DFT results

Crystal	Space group	Method	Result
AuSb2	Pa-3	r²SCAN	volume of the unit cell (Z = 4) 305.4 Å³
CoI2	P-4m2	r2SCAN+rVV10	volume of the unit cell (3 atoms) 103.8 Å³; volume per atom 34.59 Å³
FeCoB2	Pmn21	PET-OMat-S (machine-learned potential)	volume of the unit cell 62.89 Å³; number of formula units Z 2
Sr2NbMoO6	I4/m	HSE	volume of the unit cell (20 atoms) 258.2 Å³; volume per atom 12.91 Å³